Computed values

compound, symmetry, theory, remark, result, lab value
La2CeO5, P21/m, hybrid DFT (HSE06), -, calculated E_g (direct) 3.62 eV, -
Hg2PCl2, C2/m, hybrid DFT (HSE06), -, calculated E_g (direct) 3.21 eV, -
BaH2SI2, "Pnma, No. 62", hybrid DFT (HSE06), -, calculated E_g (direct) 4.28 eV; calculated fundamental gap including spin–orbit effects 4.00 eV, -
BaCuSi2P3, P21/m, hybrid DFT (HSE06), -, calculated E_g (direct) 1.81 eV, -
rhombohedral AgBiSe2, R-3m, hybrid DFT (HSE06), -, calculated E_g (direct) 1.44 eV; ρ 7.91 g/cm3; energy above the convex hull of competing phases 3 meV per atom, "AgBiSe2 (room-temperature phase, hexagonal, P-3m1): density 7.94 g/cm³ (298 K, X-ray)"
W2MoSe4S2, P3m1, hybrid DFT (HSE06), -, calculated E_g (direct) 1.13 eV, -
FeTaO4, "P-421m, No. 113", hybrid DFT (HSE06), -, calculated E_g (direct) 3.65 eV, -
NaBiTe2, "R-3m, No. 166", DFT (PBE), -, calculated E_g (direct) 1.28 eV, -
Li5AgAs2, "I-42d, No. 122", hybrid DFT (HSE06), -, calculated E_g (direct) 1.56 eV; ρ 4.12 g/cm3; energy above the convex hull of competing phases 21 meV per atom, -
CeNCl, "P4/nmm, No. 129", hybrid DFT (HSE06), -, calculated E_g (direct) 2.59 eV, -
SrCaCoH5, "Imm2, No. 44", hybrid DFT (HSE06), -, calculated E_g (direct) 1.36 eV, -
NaSnP, "R3m, No. 160", HSE06+D3, -, calculated E_g (direct) 2.19 eV; ρ 3.94 g/cm3, -
ZnP2N4, "I-42d, No. 122", hybrid DFT (HSE06), -, calculated E_g (direct) 5.13 eV, -
half-Heusler LiInSn, "F-43m, No. 216", hybrid DFT (HSE06), -, calculated E_g (direct) 0.23 eV, -
Nd2Ti2O5Se2, "I4/mmm, No. 139", DFT (r2SCAN), 4f levels left out, calculated E_g (direct) 0.56 eV, -
KBeF3, P212121, hybrid DFT (HSE06), -, calculated E_g (direct) 9.43 eV, -
K4CuCl3, "Pm-3m, No. 221", hybrid DFT (HSE06), -, calculated E_g (direct) 3.65 eV, -
ReOF2, Cc, hybrid DFT (HSE06), -, calculated E_g (direct) 2.39 eV, -
K4HgAs2, "R-3m, No. 166", DFT (r2SCAN), -, calculated E_g (direct) 1.15 eV, -
Tl3BiCl6, "P42/m, No. 84", r²SCAN+rVV10, -, calculated E_g (direct) 3.28 eV, -
Li2Zn2GeTe5, "C2, No. 5", DFT (r2SCAN), -, calculated E_g (direct) 1.42 eV, -
Li2Cr2CO2, R-3m, DFT (r2SCAN), -, calculated E_g (direct) 1.80 eV, -
Hg4AsCl4, "C2/m, No. 12", hybrid DFT (HSE06), -, calculated E_g (direct) 2.30 eV, -
Li3TaS4, "I-42m, No. 121", hybrid DFT (HSE06), -, calculated E_g (direct) 4.00 eV, -